Calculated properties

compound  space group  method  result
KSrI$_3$  Cmcm, #63  DD-RSH-CAM with spin-orbit coupling  computed excess of the least direct gap over the band gap by DD-RSH-CAM 0.17 eV
MgAl$_2$Se$_4$  R-3m, #166  DD-RSH-CAM with spin-orbit coupling  computed band gap 2.51 eV
h-ZrRuP  -  r2SCAN, for the best-conducting or the mean polarisation  energy of the lowest plasmon for the best-conducting or the mean polarisation 20.88 eV
Sr$_4$NI$_5$  C2/m, #12  r2SCAN  density 4.43 g/cm³; energy above competing phases 73 meV/atom; cohesive energy 3.45 eV/atom